DFT results

When the (110) face of Fe₂Co₂Pd (space group I4/mmm) (7.9 Å film) is calculated with DFT (r2SCAN), the net moment is 2.0 μB per atom.
When Co₂Pt (space group Immm) is calculated with DFT (r2SCAN), the net moment is 1.4 μB per atom.
When Ti₂IrAu (space group P4/mmm) is calculated with DFT (r2SCAN), the net moment is 0.0 μB per atom.
We ran r²SCAN+rVV10 on 2H-lanthanum(II) bromide (space group P6₃/mmc) and found that its net moment is 0.0 μB per atom.